DFT results

| crystal | space group | theory | result |
|---|---|---|---|
| Ni₃Rh₂Ir₂ | C2/m | r²SCAN | 44 component of the elastic stiffness tensor in Voigt notation 179 GPa; 55 component of the elastic stiffness tensor in Voigt notation 117 GPa; 66 component of the elastic stiffness tensor in Voigt notation 164 GPa; 15 component of the elastic stiffness tensor in Voigt notation -22.7 GPa; 25 component of the elastic stiffness tensor in Voigt notation -10.6 GPa; 35 component of the elastic stiffness tensor in Voigt notation 39.9 GPa |
| C4H7LiO2 | P21/c | r2SCAN+rVV10 shifted to the HSE06 gap | static index of refraction (electronic only) 1.53; ion-clamped dielectric constant 2.33; refractive index at 589 nm 1.54; optical birefringence (λ → ∞) 0.078; Δn(589 nm) 0.083; Abbe number V_d 67 |
| SnPt₃S₈ | C2/m | rVV10 | lowest ω_opt(Γ) (< 0 if imaginary) 32.63 cm⁻¹ |
| Rh₅Si₃ | Pbam | rMS-RPBEl | average DOS within approximately ±0.4 eV of the Fermi level 0.456 states/eV per atom |